Calculated properties

Within DFT (r2SCAN), GaNiSc (No. 194) is found to have a cell volume (Z = 2) of 93.15 Å³ and a volume per atom of 15.52 Å³.
Gd₄Rb₃CsTe₈ (No. 166) was studied in HSE12, where its cell volume (hexagonal axes, 48 atoms) equals 1865 Å³.
C₈H₄Cl₁₂CuN₆ (No. 2) was studied in r2SCAN+rVV10, where its cell volume (Z = 1) equals 529.2 Å³ and its volume per atom equals 17.07 Å³.
Within DFT (r2SCAN), Sc3SeS2 (P-3m1) is found to have a cell volume (6 atoms) of 111.2 Å³.
Within PET-OMAD-S (machine-learned potential), Na2ZnSiS2Se2 (Fmm2) is found to have a cell volume (Z = 4) of 767.3 Å³ and a volume per atom of 23.98 Å³.
Within vdW-DF-cx, NaSi₃BO₈ (No. 2) is found to have a cell volume (26 atoms) of 298.7 Å³ and a volume per atom of 11.49 Å³.
Within DFT-PBEsol, BaCuF4 (P4/mbm) is found to have a cell volume (Z = 2) of 192.8 Å³.
Within DFT (r2SCAN), AgNa₂Sb (No. 216) is found to have a cell volume (Z = 4) of 353.8 Å³ and a volume per atom of 22.11 Å³.
Within DFT-PBEsol, SnPdSb₂ (No. 160) is found to have a cell volume (hexagonal axes) of 359.2 Å³ and a number of atoms in the cell of 12.
Within DFT-PBEsol, zinc blende ZnS is found to have a cell volume of 153.9 Å³, a number of formula units Z of 4 and a volume per atom of 19.24 Å³.
Pt₄Ti₂HfSb₄ (No. 5) was studied in DFT-PBEsol (remark: doubtful: it relaxed to a cell whose proportions differ from the given one's by over 8%), where its cell volume equals 472.6 Å³ and its number of atoms in the cell equals 22.
Within RPBE, Al₂InSb₃ (No. 119) is found to have a cell volume (12 atoms) of 394.0 Å³ and a volume per atom of 32.83 Å³.
Within DFT-PBE, Hf₃Mg₂Ba₃Sb₁₀ (No. 38) is found to have a cell volume (36 atoms) of 1020 Å³.
bismuth indate (No. 54) was studied in SevenNet-l3i5 (machine-learned potential), where its cell volume (Z = 4) equals 328.0 Å³.
Within DFT-PBE, WZrRb₂Cl₆ (No. 164) is found to have a cell volume of 274.8 Å³ and a number of formula units Z of 1.
HgAuPd₂ (No. 225) was studied in DFT (r2SCAN), where its cell volume (16 atoms) equals 269.8 Å³.
Within DFT (LDA), TiHf₃S₈ (No. 166) is found to have a cell volume (hexagonal axes, 36 atoms) of 744.3 Å³.
Mg₂CdO₃ (No. 119) was studied in PET-OMat-S (machine-learned potential), where its cell volume (12 atoms) equals 164.6 Å³ and its volume per atom equals 13.71 Å³.
Within DFT (r2SCAN), MnCa₄O₅ (No. 166) is found to have a cell volume (hexagonal axes, Z = 3) of 393.6 Å³.
LiThRhPb (F-43m) was studied in DFT (r2SCAN), where its cell volume equals 328.2 Å³, its number of formula units Z equals 4 and its volume per atom equals 20.51 Å³.
Within PBE+D3, gadolinium cuprate (No. 139) is found to have a cell volume (14 atoms) of 178.2 Å³.
Ga₂In₅Sb₇ (No. 160) was studied in DFT-PBE, where its cell volume (hexagonal axes) equals 1456 Å³ and its number of atoms in the cell equals 42.
Within DFT-PBEsol, Rh₃IrTa₁₂ (No. 202) is found to have a cell volume (64 atoms) of 1069 Å³ and a volume per atom of 16.70 Å³.
GaCaH₅ (No. 216) was studied in DFT (r2SCAN), where its cell volume equals 273.9 Å³, its number of atoms in the cell equals 28 and its volume per atom equals 9.782 Å³.